Calculated properties

- BaSr2I6 (space group C2/m): HSE06 calculated electronic band gap 4.44 eV
- ScCuAl (space group Imma): r2SCAN bulk modulus 106 GPa
- Sc2Se3 (space group R-3c): r2SCAN me* 1.50 m_e
- AgGa5S8 (space group P-42m), evaluated at temperature T = 300 K: r2SCAN cubic anharmonic force as a percentage of the harmonic force at classical thermal displacements 18, percent 4-phonon contribution to τ⁻¹ of heat-carrying phonons 14, coherence contribution to lattice thermal conductivity in percent 4
- KHBr (space group C2/m): r2SCAN+rVV10 E_hull 45 meV/atom, E_coh per atom 2.86 eV atom⁻¹, volumetric mass density 2.33 g/cc
- C12H8N2O5 (space group C2/c): r2SCAN+rVV10 nitrogen electric field gradient (Vzz) -2.47 ×10²¹ V/m², η of the EFG at N 0.17, absolute value of the nuclear quadrupole coupling constant of nitrogen 1.22 MHz, position of the highest-frequency peak in the nitrogen NQR spectrum 0.965 MHz
- Ba4Pt2In3 (space group C2/m): r2SCAN 5p-projected electron count per In site in the occupied bands 2.6, barycentre of the filled part of the In 5p band referenced to the Fermi energy -2.05 eV
- MgSeO3 (space group Pnma), evaluated at temperature T = 300 K: r2SCAN lattice thermal conductivity along the a axis within a single 100 nm grain 4.5 W m⁻¹ K⁻¹, κL ∥ b (within one 100 nm grain) 4.8 W m⁻¹ K⁻¹, c-axis κph within one 100 nm crystallite 4.6 W m⁻¹ K⁻¹
- AgZn2 (space group Fd-3m): r2SCAN mean Bader charge on silver atoms -0.13 e, mean Bader charge on zinc atoms 0.07 e
- TaVFe2 (space group P4/mmm): r2SCAN+SOC spin magnetisation 0.47 T
- Cr3Ga (space group Pm-3n): r2SCAN (remark: The state that began with all its spins parallel has lost its moments, and lies 204 meV per spin above this order in r2SCAN, which is far less than parallel spins do in the model. So its spins don't follow the model, and none of these values can be relied on) antiferromagnetic-to-paramagnetic transition temperature 968 K, T_MFA 2120 K, Curie–Weiss θ -3470 K, magnon bandwidth 523 meV, maximum spin wave speed c_max 130 km s⁻¹
- Ag2SiSe3 (space group Cc), electrons: HSE06+SOC max. power factor/τ (T = 300 K) 1.9 ×10¹⁰ W/(m K² s), max. power factor/τ (T = 600 K) 5.2 ×10¹⁰ W/(m K² s), max. power factor/τ (T = 900 K) 9.7 ×10¹⁰ W/(m K² s)
- Ag15AlSn7TcSe8S16 (space group P1): r2SCAN+rVV10 volumetric mass density 5.22 g/cc, formation energy ΔEcp relative to the most competing phases 105 meV/atom, E_coh per atom 3.48 eV atom⁻¹
- stannite-type Cu2MgSnS4, V_Cu center: DD-RSH-CAM (0/-) defect level above the top of the valence band 0.11 eV, (0/-) defect level below the bottom of the conduction band 1.96 eV
- Ti3Fe2Cu (space group P4/mmm): r2SCAN Curie point temperature 811 K, T_MFA 1010 K, Curie–Weiss θ 1010 K
- HgZn4S5 (space group I-4): r2SCAN+rVV10 bulk modulus 77 GPa
- Rb2NbF6 (space group P-3m1): r2SCAN absolute value of the nuclear quadrupole coupling constant of niobium 71.4 MHz, position of the highest-frequency peak in the niobium NQR spectrum 11.9 MHz, fluorine electric field gradient (Vzz) 4.52 ×10²¹ V/m², η of the EFG at F 0.76
- HfZrTiAg (space group P4mm): r2SCAN imaginary part of the dielectric constant due to interband transitions at 0.5 eV 62, imaginary part of the dielectric constant due to interband transitions at 0.75 eV 40, imaginary part of the dielectric constant due to interband transitions at 1 eV 32, imaginary part of the dielectric constant due to interband transitions at 1.25 eV 45, imaginary part of the dielectric constant due to interband transitions at 1.5 eV 47, imaginary part of the dielectric constant due to interband transitions at 2 eV 28
- C11H8N2OPbS (space group P-1): r2SCAN+rVV10 conduction-band density-of-states effective mass 9.0 m_e, effective density of states for electrons at T = 300 K 6.8e+20 cm⁻³, energy distance from the lowest conduction band to the next 0.20 eV, hole eff. mass 5.7 m_e, valence-band density-of-states effective mass 5.8 m_e, effective density of states at the valence band edge at 300 K 3.5e+20 cm⁻³
- CsYTiSe4 (space group P2_1/m): r2SCAN+rVV10 cesium electric field gradient (Vzz) -5.00 ×10²¹ V/m², η of the EFG at Cs 0.90, absolute value of the nuclear quadrupole coupling constant of cesium 0.415 MHz, position of the highest-frequency peak in the cesium NQR spectrum 0.081 MHz, yttrium electric field gradient (Vzz) 6.02 ×10²¹ V/m², η of the EFG at Y 0.86
- Rb6OTe2 (space group P-3m1), evaluated at temperature T = 300 K: r2SCAN+rVV10 κ_lat (a axis) 0.66 W m⁻¹ K⁻¹, κL along b 0.66 W m⁻¹ K⁻¹, κ_lat (c axis) 0.59 W m⁻¹ K⁻¹
- Sr2AgO2F (space group R-3m): r2SCAN 4d-projected electron count per Ag site in the occupied bands 9.7, band center ε_4d − E_VBM of occupied Ag states -2.41 eV, 2p-projected electron count per O site in the occupied bands 5.3, band center ε_2p − E_VBM of occupied O states -1.40 eV, 2p-projected electron count per F site in the occupied bands 5.8, band center ε_2p − E_VBM of occupied F states -4.36 eV
- C9H13N5S2 (space group P-1): r2SCAN+rVV10 mean Bader charge on carbon atoms 0.49 e, mean Bader charge on hydrogen atoms 0.18 e, mean Bader charge on nitrogen atoms -1.32 e, mean Bader charge on sulfur atoms -0.11 e
- InVO2(SeO3)2 (space group Pm), hole transport: r2SCAN+SOC Seebeck coefficient at 300 K and a carrier concentration of 1e+18 cm⁻³ 615 uV/K, Seebeck coefficient at 300 K and a carrier concentration of 1e+19 cm⁻³ 417 uV/K, Seebeck coefficient at 300 K and a carrier concentration of 1e+20 cm⁻³ 225 uV/K, Seebeck coefficient at 300 K and a carrier concentration of 1e+21 cm⁻³ 70 uV/K